Task: estimate the hybrid DFT (HSE06) result for the La2NiAu2 (001) surface [C2/m] (10.5 Å film).
Answer: calculated band gap 0.0 eV

Q: What does DFT (r2SCAN) give for Y2Pd5Sn2 [P4/mmm]?
A: The bulk modulus is 113 GPa.

Q: What does r2SCAN+rVV10 give for Y6Sb5Te [C2/m]?
A: The plasma frequency is 3.06 eV, the rms Fermi velocity is 7.44 ×10⁵ m/s, the resistivity times mean free path is 39.4 ×10⁻¹⁶ Ω m², the lowest plasma frequency is 3.01 eV, the highest plasma frequency is 3.13 eV and the resistivity times mean free path along best axis is 37.3 ×10⁻¹⁶ Ω m².

Q: What does DFT (r2SCAN) give for Al2O3 [R3m]?
A: The calculated least direct gap is 5.06 eV.
Experimentally, Al2O3 (α (sapphire), R-3c) has a band gap of 8.8 eV.